Zr0.58Ti0.3Si0.12Ox glass
functional: r²SCAN+rVV10
remark: a learned potential made the glass
mass density (ρ): 4.70 g cm⁻³

Se0.6Ge0.23As0.17 glass
functional: r²SCAN+rVV10
remark: a learned potential made the glass
mass density (ρ): 4.24 g cm⁻³